Simulation summary

At the r²SCAN level, hexagonal InCa$_{3}$O (No. 194) shows a cell volume V (Z = 2) of 239.2 Å³ and a volume per atom of 23.92 Å³.

According to BLYP, orthorhombic InAlCu$_{2}$F$_{8}$ (No. 71) has a unit-cell volume of 340.5 Å³, a number of formula units Z of 2 and a volume per atom of 14.19 Å³.

At the r²SCAN level, tetragonal Ni$_{2}$SrB$_{2}$C (No. 139) shows a unit cell volume (Z = 2) of 138.6 Å³.

According to r²SCAN, monoclinic LuRb$_{3}$F$_{6}$ (No. 14) has a unit-cell volume (Z = 4) of 781.6 Å³ and a volume per atom of 19.54 Å³.

According to LDA, trigonal InSbSSe$_{2}$ (No. 156) has a volume of the unit cell (Z = 1) of 119.3 Å³ and a volume per atom of 23.87 Å³.

According to HSE06, orthorhombic GeAsP (No. 55) has a cell volume V (24 atoms) of 581.8 Å³ and a volume per atom of 24.24 Å³.

According to r2SCAN+U+rVV10, orthorhombic FeTe (iron telluride) (No. 67) has a unit-cell volume of 212.2 Å³ and a number of atoms in the cell of 8.

At the PBEsol level, monoclinic Ni$_{2}$Pd$_{3}$ (No. 15) shows a unit cell volume of 261.2 Å³ and a number of atoms in the cell of 20.

At the r²SCAN level, trigonal TiO$_{2}$ (titanium dioxide) (No. 154) shows a unit cell volume (Z = 3) of 178.1 Å³.

At the r²SCAN level, AgCd (Pm-3m) shows a unit cell volume (Z = 1) of 37.42 Å³.

According to r²SCAN, rhombohedral Ag$_{2}$MgLa (No. 166) has a unit cell volume (hexagonal axes, Z = 3) of 288.4 Å³ and a volume per atom of 24.03 Å³.

At the PBEsol level, ScPdCuSn (F-43m) shows a unit cell volume (16 atoms) of 264.6 Å³.

At the r2SCAN+rVV10 level, 3C-SiC (F-43m) shows a unit cell volume of 82.37 Å³ and a number of atoms in the cell of 8.

At the r²SCAN level, trigonal ZnCdEu$_{2}$Ge$_{2}$ (No. 156) shows a volume of the conventional unit cell of 141.9 Å³, a number of formula units Z of 1 and a volume per atom of 23.65 Å³.

According to optB88-vdW, tetragonal CuRuMo (No. 107) has a volume of the unit cell of 83.67 Å³ and a number of atoms in the cell of 6.

According to revTPSS, rhombohedral Sc$_{2}$GeTe (No. 160) has a volume of the unit cell (hexagonal axes, 12 atoms) of 273.4 Å³.

According to r2SCAN+rVV10, rhombohedral ZrGa$_{2}$Se$_{4}$ (No. 160) has a volume of the unit cell (hexagonal axes) of 523.5 Å³ and a number of formula units Z of 3.

At the PBE level, PrNi2Sb2 (I4/mmm) (remark: not the ground state) shows a cell volume of 206.0 Å³, a number of formula units Z of 2 and a volume per atom of 20.60 Å³.

According to r2SCAN+rVV10, cubic SrBr$_{2}$ (strontium bromide) (No. 205) has a cell volume (Z = 4) of 417.1 Å³ and a volume per atom of 34.76 Å³.

At the B3LYP level, monoclinic Si$_{16}$TeS$_{31}$ (No. 5) shows a conventional cell volume of 2341 Å³, a number of formula units Z of 2 and a volume per atom of 24.39 Å³.

According to LDA, CuPt-ordered In$_{2}$AsSb has a cell volume (hexagonal axes) of 370.4 Å³ and a number of formula units Z of 3.

At the PET-OMat-S (machine-learned potential) level, orthorhombic Zn$_{2}$Ag$_{3}$CuY (No. 42) shows a unit cell volume of 494.9 Å³, a number of formula units Z of 4 and a volume per atom of 17.67 Å³.

At the PET-OMat-S+D3(BJ) (machine-learned potential) level, orthorhombic ordered HgS$_{0.4}$Te$_{0.6}$ (No. 44) shows a unit cell volume (20 atoms) of 622.4 Å³.

At the r²SCAN level, rhombohedral H$_{3}$O$_{5}$LiS (No. 146) shows a volume of the conventional unit cell (hexagonal axes) of 355.8 Å³, a number of atoms in the cell of 30 and a volume per atom of 11.86 Å³.